Calculated properties

cubic Mg3P2, magnesium vacancy defect, under the most favorable growth conditions for the defect | r²SCAN with HSE06 band edges (remark: further charges may be stable) | defect formation energy at the valence band maximum (q = +4) 1.07 eV | defect formation energy at the valence band maximum (q = +3) 1.56 eV | defect formation energy at the valence band maximum (q = +2) 2.15 eV | defect formation energy at the valence band maximum (q = +1) 2.78 eV | defect formation energy at the valence band maximum (q = 0) 3.42 eV | defect formation energy at the valence band maximum (q = -1) 3.65 eV